DFT results

formula	symmetry	case	method	coefficient of the T-linear term in the electronic heat capacity [mJ/(mol K²)]
YNiSb	#194	-	PBEsol+DMFT	3.321
ScHfRhCo(110) surface	#216	6.7 Å film	PBEsol+DMFT	8.224
TiVSTe3	#156	on the lattice of TiTaSTe3	PBEsol+DMFT	50.028
FeTi2Ga2	#127	-	PBEsol+DMFT	19.610
Pd4Au	#12	-	PBEsol+DMFT	21.880
Hf2Cr2AlC3	#194	-	PBEsol+DMFT	34.712
Ba3Ni2RuIr3As6	F222	-	PBEsol+DMFT	30.13
TaFePtPd	I-4m2	+1% biaxial strain in the (001) plane	PBEsol+DMFT	48.28